DFT results

When rock-salt NbC (space group Fm-3m) is calculated with DFT (PBEsol), the unit cell volume (8 atoms) is 88.01 Å³ and the volume per atom is 11.00 Å³. When tetragonal TiSrO₃ is calculated with r²SCANh, the unit-cell volume is 236.4 Å³ and the number of atoms in the cell is 20. We ran r2SCAN meta-GGA on MnCoFePt5Pd2Ni2 (space group Pm) and found that its unit cell volume is 167.8 Å³, its number of formula units Z is 1 and its volume per atom is 13.98 Å³. When Cs₂Te₂ (space group Pbam) is calculated with r²SCAN+rVV10, the unit cell volume is 350.0 Å³, the number of atoms in the cell is 8 and the volume per atom is 43.75 Å³.